Simulation summary

According to DFT (r2SCAN), europium-151 Mössbauer spectra of Eu$_5$Pt$_2$ [C2/c, No. 15] has an average Mössbauer isomer shift (IS) referenced to EuF$_3$ of -4.7 mm/s.